First-principles data

| formula | symmetry | system | theory | remark | result |
|---|---|---|---|---|---|
| Te₈S | C2, no. 5 | temperature: 900, bands: hse06, carriers: electrons, doping: 19 | r²SCAN's bands fitted to HSE06's (with spin-orbit coupling) | - | band gap of the bands used, in HSE06 with spin-orbit coupling 1.11 eV |
| ZnNi2O4 | I41/amd | - | r²SCAN+U | - | Curie temperature 40 K; mean field temperature 49 K; Curie Weiss temperature 49 K; magnon bandwidth 43 meV; spin wave stiffness 69 meV Å²; exchange stiffness 0.80 pJ/m |
| Cs₅Se₃ | I4/m, no. 87 | - | r²SCAN+rVV10 | - | volume 40.6 Å³/atom |
| Mo₃InLiO₈ | P3m1, no. 156 | - | r²SCAN+U | - | rms displacement along one axis at 0 K (Li) 0.077 Å; rms displacement along one axis at 0 K (In) 0.031 Å; rms displacement along one axis at 0 K (Mo) 0.029 Å; rms displacement along one axis at 0 K (O) 0.051 Å |
| Ag$_2$InGaO$_4$ | #164 | dysprosium at the silver position, chemical potentials set by the host's decomposition products | r²SCAN with HSE06 band edges | further charges may be stable | formation energy with Fermi level at valence band top (charge +2) 2.38 eV; formation energy with Fermi level at valence band top (charge +1) 3.96 eV; formation energy with Fermi level at valence band top (charge 0) 5.66 eV |
| Al₂Te₅ | I4/m, no. 87 | - | r²SCAN+D3(BJ) | - | electron effective mass 0.45 m_e |
| amorphous cobalt-boron-carbon (75 at.% Co, 19 at.% B and 6 at.% C) | - | - | r²SCAN | a learned potential made the glass | harmonic heat capacity (100 K) 0.223 J/(g K); harmonic heat capacity (150 K) 0.319 J/(g K); harmonic heat capacity (200 K) 0.380 J/(g K); harmonic heat capacity (250 K) 0.420 J/(g K); harmonic heat capacity (300 K) 0.447 J/(g K); harmonic heat capacity (400 K) 0.479 J/(g K) |
| PdIrMg₄Ge₂ | P6̄m2, no. 187 | - | GGA-PBEsol | - | formation energy -0.48 eV/atom |
| Sn₆Ir₄Ca | I4̄2m, no. 121 | - | r²SCAN | - | plasma frequency 2.98 eV; rms Fermi velocity 6.20 ×10⁵ m/s; resistivity times mean free path 36.1 ×10⁻¹⁶ Ω m²; lowest plasma frequency 1.73 eV; highest plasma frequency 3.44 eV; resistivity times mean free path along best axis 28.1 ×10⁻¹⁶ Ω m² |
| Pt₁₅NiSe₁₆ | Fmmm, no. 69 | - | HSE | - | calculated band gap 0.89 eV |
| GaPd₇Ca₂P₃ | I4̄m2, no. 119 | - | r²SCAN | - | unscreened plasma energy of free electrons 3.63 eV; least unscreened plasma energy over polarisations 1.75 eV; lowest plasmon 14.24 eV; plasmonic quality −ε1/ε2 at 633 nm 0.06; sunlight absorbed by an opaque piece 43 %; daylight through a 10 nm film 30 % |
| Cu₂Mg₃Ca₂ | C2/m, no. 12 | - | r²SCAN | - | nearest neighbours (Mg–Cu) 2.70 Å; nearest neighbours (Ca–Cu) 3.01 Å |
| PuLaNI₂Br | C2/m, no. 12 | - | r²SCAN+rVV10 | - | hole density of states mass 14 m_e; effective density of valence states at 300 K 1.3e+21 per cm³; distance to the next valence band of its spin 0.00 eV |
| Cu₆TiZr₂Hf₃ | Cmm2, no. 35 | - | HSE | - | calculated band gap 0.00 eV |
| AlSbO₃ | P2₁2₁2₁, no. 19 | - | r²SCAN+rVV10 | - | quadrupole coupling size (Sb) 570 MHz; highest NQR line (Sb) 162 MHz |
| Cu₅Co₂(1 0 0) surface | Immm, no. 71 | 4.9-Å-thick slab | PET-OMat-S (machine-learned potential) | - | surface energy 1.84 J/m2 |